Calculated properties

At the HSE06 + spin-orbit coupling level, negative charge carriers (e⁻) in LaMoN3 (R3c) shows an absolute Seebeck coefficient S(T = 600 K) at doping level N = 1e+18 cm⁻³ of -719 μV/K, an absolute Seebeck coefficient S(T = 600 K) at doping level N = 1e+19 cm⁻³ of -521 μV/K, an absolute Seebeck coefficient S(T = 600 K) at doping level N = 1e+20 cm⁻³ of -325 μV/K and an absolute Seebeck coefficient S(T = 600 K) at doping level N = 1e+21 cm⁻³ of -150 μV/K.
At the HSE06 + spin-orbit coupling level, negative charge carriers (e⁻) in Ga4TiO8 (C2/m) shows an absolute Seebeck coefficient S(T = 600 K) at doping level N = 1e+18 cm⁻³ of -700 μV/K, an absolute Seebeck coefficient S(T = 600 K) at doping level N = 1e+19 cm⁻³ of -502 μV/K, an absolute Seebeck coefficient S(T = 600 K) at doping level N = 1e+20 cm⁻³ of -307 μV/K and an absolute Seebeck coefficient S(T = 600 K) at doping level N = 1e+21 cm⁻³ of -117 μV/K.
At the HSE06 + spin-orbit coupling level, negative charge carriers (e⁻) in Nb3TeCl7 (P-3m1) (remark: The electrons are so heavy that they may hop rather than move in bands, which the calculation assumes) shows an absolute Seebeck coefficient S(T = 600 K) at doping level N = 1e+18 cm⁻³ of -782 μV/K, an absolute Seebeck coefficient S(T = 600 K) at doping level N = 1e+19 cm⁻³ of -584 μV/K, an absolute Seebeck coefficient S(T = 600 K) at doping level N = 1e+20 cm⁻³ of -385 μV/K and an absolute Seebeck coefficient S(T = 600 K) at doping level N = 1e+21 cm⁻³ of -181 μV/K.
At the r2SCAN + spin-orbit coupling level, negative charge carriers (e⁻) in ordered Sr0.8Ca0.2F2 (I4/m) shows an absolute Seebeck coefficient S(T = 600 K) at doping level N = 1e+18 cm⁻³ of -503 μV/K, an absolute Seebeck coefficient S(T = 600 K) at doping level N = 1e+19 cm⁻³ of -307 μV/K and an absolute Seebeck coefficient S(T = 600 K) at doping level N = 1e+20 cm⁻³ of -131 μV/K.
According to r2SCAN + spin-orbit coupling, holes in the valence band of Ba2LaInO5 (Cmc21) has an absolute Seebeck coefficient S(T = 600 K) at doping level N = 1e+18 cm⁻³ of 757 μV/K, an absolute Seebeck coefficient S(T = 600 K) at doping level N = 1e+19 cm⁻³ of 559 μV/K, an absolute Seebeck coefficient S(T = 600 K) at doping level N = 1e+20 cm⁻³ of 361 μV/K and an absolute Seebeck coefficient S(T = 600 K) at doping level N = 1e+21 cm⁻³ of 168 μV/K.
According to HSE06 + spin-orbit coupling, electrons in orthorhombic CaTiO3 (Pnma) has an absolute Seebeck coefficient S(T = 600 K) at doping level N = 1e+18 cm⁻³ of -720 μV/K, an absolute Seebeck coefficient S(T = 600 K) at doping level N = 1e+19 cm⁻³ of -522 μV/K, an absolute Seebeck coefficient S(T = 600 K) at doping level N = 1e+20 cm⁻³ of -328 μV/K and an absolute Seebeck coefficient S(T = 600 K) at doping level N = 1e+21 cm⁻³ of -151 μV/K.
According to r2SCAN + spin-orbit coupling, negative charge carriers (e⁻) in Cu2HgSnS4 (Pmn21) (remark: The undoped crystal's own electrons and holes change the coefficient by 10 μV/K or more up to 10¹⁸ per cm³ at 300 K, up to 10¹⁹ at 600 K and up to 10¹⁹ at 900 K, and the second set's often at heavier doping and lower temperature too. Those values hang on the gap, and on giving electrons and holes the same relaxation time. r2SCAN usually makes a gap too narrow. HSE06 gives these bands a gap of 0.74 eV) has an absolute Seebeck coefficient S(T = 600 K) at doping level N = 1e+18 cm⁻³ of -81 μV/K and an absolute Seebeck coefficient S(T = 600 K) at doping level N = 1e+19 cm⁻³ of -93 μV/K.
At the r2SCAN + spin-orbit coupling level, negative charge carriers (e⁻) in BiCuW2O8 (P-1) (remark: The undoped crystal's own electrons and holes change the coefficient by 10 μV/K or more up to 10¹⁹ per cm³ at 900 K, and the second set's often at heavier doping and lower temperature too. Those values hang on the gap, and on giving electrons and holes the same relaxation time. r2SCAN usually makes a gap too narrow. HSE06 gives these bands a gap of 1.81 eV) shows an absolute Seebeck coefficient S(T = 600 K) at doping level N = 1e+18 cm⁻³ of -690 μV/K, an absolute Seebeck coefficient S(T = 600 K) at doping level N = 1e+19 cm⁻³ of -494 μV/K, an absolute Seebeck coefficient S(T = 600 K) at doping level N = 1e+20 cm⁻³ of -298 μV/K and an absolute Seebeck coefficient S(T = 600 K) at doping level N = 1e+21 cm⁻³ of -117 μV/K.
According to r2SCAN + spin-orbit coupling, electrons in Cs2HgF4 (I4/mmm) has an absolute Seebeck coefficient S(T = 600 K) at doping level N = 1e+18 cm⁻³ of -528 μV/K, an absolute Seebeck coefficient S(T = 600 K) at doping level N = 1e+19 cm⁻³ of -331 μV/K, an absolute Seebeck coefficient S(T = 600 K) at doping level N = 1e+20 cm⁻³ of -152 μV/K and an absolute Seebeck coefficient S(T = 600 K) at doping level N = 1e+21 cm⁻³ of -45 μV/K.
At the HSE06 + spin-orbit coupling level, negative charge carriers (e⁻) in BaSrZn2F8 (I-4) shows an absolute Seebeck coefficient S(T = 600 K) at doping level N = 1e+18 cm⁻³ of -507 μV/K, an absolute Seebeck coefficient S(T = 600 K) at doping level N = 1e+19 cm⁻³ of -311 μV/K and an absolute Seebeck coefficient S(T = 600 K) at doping level N = 1e+20 cm⁻³ of -133 μV/K.
According to HSE06 + spin-orbit coupling, holes in C5H4Cl2Cu3N3 (P21/m) (remark: The holes are so heavy that they may hop rather than move in bands, which the calculation assumes) has an absolute Seebeck coefficient S(T = 600 K) at doping level N = 1e+18 cm⁻³ of 785 μV/K, an absolute Seebeck coefficient S(T = 600 K) at doping level N = 1e+19 cm⁻³ of 587 μV/K, an absolute Seebeck coefficient S(T = 600 K) at doping level N = 1e+20 cm⁻³ of 388 μV/K and an absolute Seebeck coefficient S(T = 600 K) at doping level N = 1e+21 cm⁻³ of 183 μV/K.
According to r2SCAN + spin-orbit coupling, electrons in Cu2GaAlS4 (I-42m) has an absolute Seebeck coefficient S(T = 600 K) at doping level N = 1e+18 cm⁻³ of -413 μV/K, an absolute Seebeck coefficient S(T = 600 K) at doping level N = 1e+19 cm⁻³ of -225 μV/K and an absolute Seebeck coefficient S(T = 600 K) at doping level N = 1e+20 cm⁻³ of -104 μV/K.
At the HSE06 + spin-orbit coupling level, electrons in CaRu2P2 (I4/mmm) shows an absolute Seebeck coefficient S(T = 600 K) at doping level N = 1e+18 cm⁻³ of -2 μV/K, an absolute Seebeck coefficient S(T = 600 K) at doping level N = 1e+19 cm⁻³ of -2 μV/K, an absolute Seebeck coefficient S(T = 600 K) at doping level N = 1e+20 cm⁻³ of -2 μV/K and an absolute Seebeck coefficient S(T = 600 K) at doping level N = 1e+21 cm⁻³ of -2 μV/K.
At the HSE06 + spin-orbit coupling level, electrons in CdZnSeS (P3m1) shows an absolute Seebeck coefficient S(T = 600 K) at doping level N = 1e+18 cm⁻³ of -345 μV/K, an absolute Seebeck coefficient S(T = 600 K) at doping level N = 1e+19 cm⁻³ of -163 μV/K and an absolute Seebeck coefficient S(T = 600 K) at doping level N = 1e+20 cm⁻³ of -49 μV/K.
At the r2SCAN + spin-orbit coupling level, negative charge carriers (e⁻) in Cu2WO4 (P-1) (remark: The undoped crystal's own electrons and holes change the coefficient by 10 μV/K or more up to 10¹⁸ per cm³ at 900 K, and the second set's often at heavier doping and lower temperature too. Those values hang on the gap, and on giving electrons and holes the same relaxation time. r2SCAN usually makes a gap too narrow. HSE06 gives these bands a gap of 2.29 eV) shows an absolute Seebeck coefficient S(T = 600 K) at doping level N = 1e+18 cm⁻³ of -770 μV/K, an absolute Seebeck coefficient S(T = 600 K) at doping level N = 1e+19 cm⁻³ of -572 μV/K, an absolute Seebeck coefficient S(T = 600 K) at doping level N = 1e+20 cm⁻³ of -374 μV/K and an absolute Seebeck coefficient S(T = 600 K) at doping level N = 1e+21 cm⁻³ of -178 μV/K.
At the r2SCAN + spin-orbit coupling level, holes in the valence band of K2SbF5 (Cmcm) (remark: The holes are so heavy that they may hop rather than move in bands, which the calculation assumes) shows an absolute Seebeck coefficient S(T = 600 K) at doping level N = 1e+18 cm⁻³ of 805 μV/K, an absolute Seebeck coefficient S(T = 600 K) at doping level N = 1e+19 cm⁻³ of 606 μV/K, an absolute Seebeck coefficient S(T = 600 K) at doping level N = 1e+20 cm⁻³ of 408 μV/K and an absolute Seebeck coefficient S(T = 600 K) at doping level N = 1e+21 cm⁻³ of 207 μV/K.
At the HSE06 + spin-orbit coupling level, negative charge carriers (e⁻) in HgCrO4 (Cmcm) shows an absolute Seebeck coefficient S(T = 600 K) at doping level N = 1e+18 cm⁻³ of -681 μV/K, an absolute Seebeck coefficient S(T = 600 K) at doping level N = 1e+19 cm⁻³ of -483 μV/K, an absolute Seebeck coefficient S(T = 600 K) at doping level N = 1e+20 cm⁻³ of -288 μV/K and an absolute Seebeck coefficient S(T = 600 K) at doping level N = 1e+21 cm⁻³ of -119 μV/K.
At the HSE06 + spin-orbit coupling level, negative charge carriers (e⁻) in GaAlP2S8 (P222) shows an absolute Seebeck coefficient S(T = 600 K) at doping level N = 1e+18 cm⁻³ of -752 μV/K, an absolute Seebeck coefficient S(T = 600 K) at doping level N = 1e+19 cm⁻³ of -553 μV/K, an absolute Seebeck coefficient S(T = 600 K) at doping level N = 1e+20 cm⁻³ of -355 μV/K and an absolute Seebeck coefficient S(T = 600 K) at doping level N = 1e+21 cm⁻³ of -160 μV/K.
At the r2SCAN + spin-orbit coupling level, holes in the valence band of Cu2SnS3 (Cmc21) (remark: The undoped crystal's own electrons and holes change the coefficient by 10 μV/K or more up to 10¹⁹ per cm³ at 300 K, up to 10²⁰ at 600 K and up to 10²⁰ at 900 K, and the second set's often at heavier doping and lower temperature too. Those values, of which some even have their sign reversed, hang on the gap, and on giving electrons and holes the same relaxation time. r2SCAN usually makes a gap too narrow. HSE06 gives these bands a gap of 0.70 eV) shows an absolute Seebeck coefficient S(T = 600 K) at doping level N = 1e+18 cm⁻³ of -65 μV/K, an absolute Seebeck coefficient S(T = 600 K) at doping level N = 1e+19 cm⁻³ of -21 μV/K, an absolute Seebeck coefficient S(T = 600 K) at doping level N = 1e+20 cm⁻³ of 226 μV/K and an absolute Seebeck coefficient S(T = 600 K) at doping level N = 1e+21 cm⁻³ of 140 μV/K.
According to HSE06 + spin-orbit coupling, holes in the valence band of ZnBe3O4 (I-42m) has an absolute Seebeck coefficient S(T = 600 K) at doping level N = 1e+18 cm⁻³ of 772 μV/K, an absolute Seebeck coefficient S(T = 600 K) at doping level N = 1e+19 cm⁻³ of 573 μV/K, an absolute Seebeck coefficient S(T = 600 K) at doping level N = 1e+20 cm⁻³ of 377 μV/K and an absolute Seebeck coefficient S(T = 600 K) at doping level N = 1e+21 cm⁻³ of 200 μV/K.
According to r2SCAN + spin-orbit coupling, negative charge carriers (e⁻) in Li14P2O3N6 (P-3) has an absolute Seebeck coefficient S(T = 600 K) at doping level N = 1e+18 cm⁻³ of -585 μV/K, an absolute Seebeck coefficient S(T = 600 K) at doping level N = 1e+19 cm⁻³ of -390 μV/K, an absolute Seebeck coefficient S(T = 600 K) at doping level N = 1e+20 cm⁻³ of -223 μV/K and an absolute Seebeck coefficient S(T = 600 K) at doping level N = 1e+21 cm⁻³ of -108 μV/K.
According to HSE06 + spin-orbit coupling, negative charge carriers (e⁻) in HgSnS (P21/m) has an absolute Seebeck coefficient S(T = 600 K) at doping level N = 1e+18 cm⁻³ of 50 μV/K, an absolute Seebeck coefficient S(T = 600 K) at doping level N = 1e+19 cm⁻³ of 46 μV/K, an absolute Seebeck coefficient S(T = 600 K) at doping level N = 1e+20 cm⁻³ of -10 μV/K and an absolute Seebeck coefficient S(T = 600 K) at doping level N = 1e+21 cm⁻³ of -68 μV/K.
According to r2SCAN + spin-orbit coupling, negative charge carriers (e⁻) in Ag4SnP10 (R3m) (remark: The undoped crystal's own electrons and holes change the coefficient by 10 μV/K or more up to 10¹⁹ per cm³ at 300 K, up to 10²⁰ at 600 K and up to 10²⁰ at 900 K, and the second set's often at heavier doping and lower temperature too. Those values, of which some even have their sign reversed, hang on the overlap, and on giving electrons and holes the same relaxation time. r2SCAN can close a real gap. HSE06 gives these bands no gap) has an absolute Seebeck coefficient S(T = 600 K) at doping level N = 1e+18 cm⁻³ of -1 μV/K, an absolute Seebeck coefficient S(T = 600 K) at doping level N = 1e+19 cm⁻³ of -5 μV/K, an absolute Seebeck coefficient S(T = 600 K) at doping level N = 1e+20 cm⁻³ of -43 μV/K and an absolute Seebeck coefficient S(T = 600 K) at doping level N = 1e+21 cm⁻³ of -47 μV/K.
According to r2SCAN + spin-orbit coupling, holes in the valence band of SmSF (P4/nmm) has an absolute Seebeck coefficient S(T = 600 K) at doping level N = 1e+18 cm⁻³ of 626 μV/K, an absolute Seebeck coefficient S(T = 600 K) at doping level N = 1e+19 cm⁻³ of 430 μV/K, an absolute Seebeck coefficient S(T = 600 K) at doping level N = 1e+20 cm⁻³ of 245 μV/K and an absolute Seebeck coefficient S(T = 600 K) at doping level N = 1e+21 cm⁻³ of 117 μV/K.